stibivanite (VSb$_{2}$O$_{5}$) (C2/c, no. 15) | r2SCAN+U | electron effective mass along a direction 3° from [001]: 0.72 m₀ | m$_{e}$*[010]: 1.0 m₀ | electron effective mass at 3° from the normal to the bc plane: 2.5 m₀
Ga$_{2}$InCoO$_{6}$ (C2/c, no. 15) | r2SCAN+U | electron effective mass at 3° from [101]: 9.6 m₀
AmOS (Cmce, no. 64) | r2SCAN meta-GGA | m$_{e}$*[010]: 11 m₀ | c-axis electron effective mass: 18 m₀
TaCsI$_{6}$ (C2/c, no. 15) | r2SCAN+rVV10 | m$_{e}$*[010]: 1.5 m₀ | electron effective mass along a direction 10° from [001]: 1.8 m₀ | electron effective mass at 10° from the normal to the bc plane: 2.5 m₀
Ca2AlTaO6 (I4/m) | r2SCAN meta-GGA | electron mass m* in the basal (ab) plane: 1.6 m₀ | c-axis electron effective mass: 1.0 m₀
Al$_{2}$RbCsBr$_{8}$ (R-3, no. 148) | r2SCAN+rVV10 | electron mass m* in the basal (ab) plane: 0.37 m₀ | c-axis electron effective mass: 0.42 m₀
Cs$_{4}$PdP$_{2}$O$_{8}$ (P-1, no. 2) | r2SCAN meta-GGA | electron effective mass at 12° from [10−1]: 16 m₀
MoNaSi$_{2}$O$_{6}$ (C2/c, no. 15) | r2SCAN+U | conduction-band effective mass along the [10−1] axis: 1.4 m₀ | m$_{e}$*[010]: 4.2 m₀ | electron effective mass at 24° from the normal to the ab plane: 20 m₀
NiKAsO$_{4}$ (R-3, no. 148) | r2SCAN+U | electron mass m* in the basal (ab) plane: 0.44 m₀ | c-axis electron effective mass: 0.56 m₀
TaAlBaO$_{5}$ (C2/c, no. 15) | r2SCAN meta-GGA | electron effective mass along a direction 2° from [001]: 0.65 m₀ | electron effective mass at 2° from the normal to the bc plane: 13 m₀ | m$_{e}$*[010]: 15 m₀
C$_{6}$H$_{18}$I$_{6}$N$_{2}$Pb (P2$_{1}$/c, no. 14) | r2SCAN+rVV10 | c-axis electron effective mass: 0.38 m₀ | m$_{e}$*[010]: 0.39 m₀
Nb$_{3}$BrCl$_{7}$ (Cm, no. 8) | r2SCAN+rVV10 | m$_{e}$*[010]: 4.7 m₀ | electron effective mass m$_{e}$* at 11° from a: 4.9 m₀ | electron effective mass at 11° from the normal to the ab plane: 8.6 m₀